formula  space group  case  functional  remark  result
cubic Cu6SnWS8  #216  missing Cu atom, in the growth that favours it most  r2SCAN with HSE06 band edges  further charges may be stable  charge-state -1 formation energy (EF at the VB maximum) 1.24 eV
monoclinic Ge(SeO3)2  #14  substitutional Ga impurity at the Ge site, in the growth that favours it most  r2SCAN with HSE06 band edges  -  charge-state +2 formation energy (EF at the VB maximum) 0.89 eV; charge-state 0 formation energy (EF at the VB maximum) 1.40 eV; charge-state -1 formation energy (EF at the VB maximum) 2.77 eV
orthorhombic magnesium selenite  #62  substitutional N impurity at the O site, site 4c at 0.07 0.25 0.82, in the growth that favours it most  r2SCAN with HSE06 band edges  -  charge-state +1 formation energy (EF at the VB maximum) 3.36 eV; charge-state 0 formation energy (EF at the VB maximum) 3.87 eV; charge-state -1 formation energy (EF at the VB maximum) 6.08 eV
Sr2ScTaO6  P21/c  Ti on Ta's site, in the growth that favours it most  r2SCAN with HSE06 band edges  further charges may be stable  charge-state +1 formation energy (EF at the VB maximum) 0.39 eV; charge-state 0 formation energy (EF at the VB maximum) 1.12 eV; charge-state -1 formation energy (EF at the VB maximum) 2.10 eV; charge-state -2 formation energy (EF at the VB maximum) 7.04 eV
polar orthorhombic zirconium(IV) oxide  -  substitutional P impurity at the O site, site 4a at 0.13 0.43 0.36, in the growth that favours it most  r2SCAN with HSE06 band edges  further charges may be stable  charge-state +3 formation energy (EF at the VB maximum) -4.61 eV; charge-state +2 formation energy (EF at the VB maximum) -1.35 eV; charge-state +1 formation energy (EF at the VB maximum) 1.06 eV; charge-state 0 formation energy (EF at the VB maximum) 4.38 eV; charge-state -1 formation energy (EF at the VB maximum) 7.47 eV
Ba2BiInSe5  Cmc21  Sn on In's site, in the growth that favours it most  r2SCAN+rVV10 with HSE06 band edges  -  charge-state +1 formation energy (EF at the VB maximum) -1.01 eV; charge-state -1 formation energy (EF at the VB maximum) 1.70 eV
triclinic Y3CuO6  #2  substitutional Cl impurity at the O site, site 2i at 0.15 0.29 0.39, in equilibrium with the phases into which the crystal would decompose  r2SCAN with HSE06 band edges  -  charge-state +1 formation energy (EF at the VB maximum) 1.24 eV; charge-state 0 formation energy (EF at the VB maximum) 2.59 eV
monoclinic bismuth sesquioxide  #14  native O interstitial, in the growth that favours it most  r2SCAN with HSE06 band edges  further charges may be stable  charge-state 0 formation energy (EF at the VB maximum) 1.53 eV; charge-state -2 formation energy (EF at the VB maximum) 3.70 eV
Sr2InTaO6  P21/c  In vacancy, in the growth that favours it most  r2SCAN with HSE06 band edges  -  charge-state +1 formation energy (EF at the VB maximum) 3.56 eV; charge-state 0 formation energy (EF at the VB maximum) 5.09 eV; charge-state -2 formation energy (EF at the VB maximum) 7.85 eV; charge-state -3 formation energy (EF at the VB maximum) 9.31 eV
γ-calcium orthosilicate  -  substitutional As impurity at the Si site, in the growth that favours it most  r2SCAN with HSE06 band edges  -  charge-state +1 formation energy (EF at the VB maximum) -2.90 eV; charge-state 0 formation energy (EF at the VB maximum) 1.37 eV; charge-state -1 formation energy (EF at the VB maximum) 4.85 eV
double perovskite Cs2NaScF6  -  missing F atom, in the growth that favours it most  r2SCAN with HSE06 band edges  -  charge-state +1 formation energy (EF at the VB maximum) -5.97 eV; charge-state 0 formation energy (EF at the VB maximum) 0.83 eV; charge-state -1 formation energy (EF at the VB maximum) 9.57 eV
In6TeO12  R-3  In on Te's site, in the growth that favours it most  r2SCAN with HSE06 band edges  -  charge-state -3 formation energy (EF at the VB maximum) 10.56 eV
orthorhombic ZnSn2O5  #63  substitutional N impurity at the O site, site 4c at 0 0.78 0.25, in the growth that favours it most  r2SCAN with HSE06 band edges  -  charge-state +1 formation energy (EF at the VB maximum) 2.65 eV; charge-state 0 formation energy (EF at the VB maximum) 2.96 eV; charge-state -1 formation energy (EF at the VB maximum) 4.16 eV
CaMg2As2  P-3m1  As vacancy, in the growth that favours it most  r2SCAN with HSE06 band edges  further charges may be stable  charge-state +2 formation energy (EF at the VB maximum) 0.15 eV; charge-state +1 formation energy (EF at the VB maximum) 0.27 eV; charge-state 0 formation energy (EF at the VB maximum) 2.15 eV
rhombohedral MgZnSeS  #160  Mg-on-Zn antisite defect, in the growth that favours it most  r2SCAN with HSE06 band edges  -  charge-state 0 formation energy (EF at the VB maximum) 0.03 eV
cubic trimagnesium dinitride  -  substitutional Si impurity at the N site, site 8a at 0 0 0, in the growth that favours it most  r2SCAN with HSE06 band edges  further charges may be stable  charge-state +3 formation energy (EF at the VB maximum) -0.29 eV; charge-state +2 formation energy (EF at the VB maximum) 2.27 eV; charge-state +1 formation energy (EF at the VB maximum) 2.89 eV; charge-state 0 formation energy (EF at the VB maximum) 4.50 eV; charge-state -1 formation energy (EF at the VB maximum) 6.68 eV